Simulation summary

With PET-OMAD-S (machine-learned potential), we obtain for Al2AsP (P-4m2) a directionally averaged linear coefficient of thermal expansion (CTE) at 300 K of 3.627 10⁻⁶/K, an overall Grueneisen parameter (T = 300 K) of 0.498, a heat capacity at 300 K under constant pressure of 86.04 J/(mol K) and a S at 298.15 K of 99.76 J/(mol K).